Computed values

Crystal & Space group & Functional & Formation energy [eV/atom] \\
\hline
Ca$_{3}$PSb & Cm & r2SCAN+rVV10 & -1.23 \\